Simulation summary

Compound; Space group; Functional; Remark; Result; experiment
44.2Al2O3-29.5ZnO-10.9Na2O-15.5SiO2 glass (mol%); -; r²SCAN+rVV10; "a learned potential made the glass; this method failed its lab check; its conductivities tend to be low"; "kAF (T = 100 K) 0.472 W/(m·K); kAF (T = 150 K) 0.680 W/(m·K); kAF (T = 200 K) 0.828 W/(m·K); kAF (T = 250 K) 0.933 W/(m·K); kAF (T = 400 K) 1.11 W/(m·K); kAF (T = 500 K) 1.17 W/(m·K)"; -
C2/m Ga2O3(100) on P63mc InN(11-20); -; r²SCAN+rVV10 with HSE06 band edges; -; "VBO (Ga2O3 relative to InN) -1.85 eV; CBO (Ga2O3 relative to InN) 1.64 eV"; the interface of Ga2O3 with InN: valence band offset 0.55 eV (InN's edge is the higher, InN film on beta-Ga2O3, some interfacial oxygen likely, XPS), conduction band offset 3.35 eV (in size, XPS Kraut method)
ε-Fe2N; P-31m; r2SCAN; metallic, and in good metals electrons carry most of the heat; "B/G 1.93; P-wave velocity VP 6.47 km s⁻¹; S-wave velocity VS 3.58 km s⁻¹; mean sound velocity vm 3.99 km s⁻¹; Debye characteristic temperature 550 K; κph,min 1.6 W/(m·K)"; -
Mn3Fe3Ge2; P-6m2; r2SCAN; -; "plasma energy ħω_p 3.12 eV; vF,rms 3.01 ×10⁵ m/s; product of electrical resistivity ρ and carrier mean free path λ 17.2 ×10⁻¹⁶ Ω m²; smallest intraband plasma frequency 2.79 eV; maximum plasma frequency 3.69 eV; ρλ along the most favorable axis 11.8 ×10⁻¹⁶ Ω m²"; -
Co52Fe36B12 glass; -; r2SCAN; a learned potential made the glass; "ρ 8.087 g/cm^3; CN_avg 12.4; avg. bond length 2.479 Å; energy of formation ΔEf 0.039 eV/atom"; -
ordered Mg0.5Cd0.5GeO3; C2/c; r2SCAN; -; "cadmium 4d occupation number per atom 9.9; normalized first moment of the occupied Cd 4d projected density of states about the VBM -6.06 eV; germanium 4s occupation number per atom 0.5; normalized first moment of the occupied Ge 4s projected density of states about the VBM -7.54 eV; germanium 4p occupation number per atom 1.0; normalized first moment of the occupied Ge 4p projected density of states about the VBM -4.37 eV"; -
C6H3Li2N3O7; P21; r²SCAN+rVV10; -; "hole effective mass along a 3.2 m_e; b-axis hole mass mh,b 49 m_e"; -
RaSiO3; Pm-3m; r2SCAN; -; "mass density 8.61 g/cm^3; ΔE vs. competing phases 709 meV/atom; atomization energy per atom 5.37 eV/atom"; -